Calculated properties

With r²SCAN, we obtain for AlZn4Hf5 in No. 123 a unit cell volume (10 atoms) of 178.3 Å³.

With rev-vdW-DF2, we obtain for In2Te5 in Cmc21 a cell volume of 972.8 Å³ and a number of atoms in the cell of 28.

Calculations on MoAl in No. 12 with r²SCAN yield a volume of the conventional unit cell of 182.5 Å³ and a number of formula units Z of 6.

With r2SCAN+rVV10, we obtain for AuK2SbCl6 in No. 1 a unit-cell volume (Z = 1) of 297.4 Å³.

With r2SCAN+SOC, we obtain for La4Ba4Sb3As in No. 38 a cell volume V of 898.8 Å³ and a number of atoms in the cell of 24.

Calculations on ZnTe in No. 136 with HSE06 yield a unit-cell volume of 244.3 Å³ and a number of formula units Z of 4.

With r²SCAN, we obtain for AgRb2F6 in No. 139 a unit cell volume (18 atoms) of 316.8 Å³.

With PET-MAD-S 1.6 (machine-learned potential), we obtain for MgZnS2 in Pmc21 a cell volume V of 169.1 Å³ and a number of formula units Z of 2.

With PET-OMAD-S (machine-learned potential), we obtain for MnP-type NiSi a volume of the unit cell of 94.62 Å³, a number of formula units Z of 4 and a volume per atom of 11.83 Å³.

With AM05, we obtain for In2O3 in No. 12 a unit-cell volume of 377.0 Å³ and a number of formula units Z of 6.

With PBEsol, we obtain for Nb3W in No. 123 a unit-cell volume of 67.75 Å³, a number of atoms in the cell of 4 and a volume per atom of 16.94 Å³.

Calculations on MoW2Te6 in No. 187 with LDA yield a unit cell volume of 223.5 Å³ and a number of atoms in the cell of 9.

Calculations on Sb4SiSe2S6 in No. 160 with MACE-MPA-0 (machine-learned potential) yield a unit cell volume (hexagonal axes, Z = 3) of 1082 Å³ and a volume per atom of 27.74 Å³.

With PET-OMat-S+D3(BJ) (machine-learned potential), we obtain for Bi4S4ICl3 in No. 156 a unit cell volume of 351.6 Å³ and a number of formula units Z of 1.

With Tersoff (force field), we obtain for SiGe in Cmc21 a volume of the conventional unit cell of 170.2 Å³, a number of formula units Z of 4 and a volume per atom of 21.27 Å³.

Calculations on NiCo2TiSi5 in No. 156 with MACE-MPA-0 (machine-learned potential) yield a volume of the unit cell (Z = 1) of 122.4 Å³ and a volume per atom of 13.60 Å³.

Calculations on Zn3CdSeS2Te in Cm with r²SCAN yield a volume of the conventional unit cell of 383.3 Å³, a number of atoms in the cell of 16 and a volume per atom of 23.95 Å³.

With PET-OMat-S (machine-learned potential), we obtain for SnAg2SrSe4 in No. 121 a unit-cell volume (16 atoms) of 444.5 Å³.

With r²SCAN, we obtain for Ba3Pb2Ta2O12 in P4/mmm a volume of the conventional unit cell of 283.7 Å³, a number of formula units Z of 1 and a volume per atom of 14.93 Å³.

Calculations on AlGaIn2As4 in No. 160 with PBEsol yield a cell volume V (hexagonal axes) of 609.6 Å³ and a number of atoms in the cell of 24.

With PBEsol, we obtain for In3Au6Bi2Sb in P1 a unit cell volume (12 atoms) of 264.6 Å³ and a volume per atom of 22.05 Å³.

With PET-OMAD-S (machine-learned potential), we obtain for MoAs2 in No. 12 a unit-cell volume (12 atoms) of 198.5 Å³ and a volume per atom of 16.54 Å³.

Calculations on ZnPd6Pr in No. 225 with r²SCAN yield a unit cell volume (32 atoms) of 528.3 Å³.

Calculations on alpha-AlF3 in No. 167 with LDA (remark: doubtful: it relaxed to a cell whose proportions differ from the given one's by over 8%) yield a unit-cell volume (hexagonal axes) of 233.0 Å³ and a number of atoms in the cell of 24.